Calculated properties

Q: What does r²SCAN+rVV10 give for Cs2IrOCl5 (Cmcm)?
A: The formation energy relative to the convex hull is 34 meV per atom, the E_coh is 3.54 eV per atom, the calculated density is 4.39 g/cc and the formation enthalpy with spin-orbit coupling is -1.482 eV per atom.

Task: estimate the r²SCAN+rVV10 result for tetragonal LaBiOSe2 (P4/nmm, No. 129).
Answer: formation energy relative to the convex hull 0.0 meV per atom, E_coh 4.95 eV per atom, calculated density 6.97 g/cc and formation enthalpy with spin-orbit coupling -1.895 eV per atom